Simulation summary

## NbRu₂Zn intermetallic (space group Immm, #71)
PBEsol+DMFT results
γ: 9.544 mJ/(mol K²)

## HfMoPtS₆ (hafnium molybdenum platinum sulfide) (space group P3m1, #156)
PBEsol+DMFT results
γ: 6.174 mJ/(mol K²)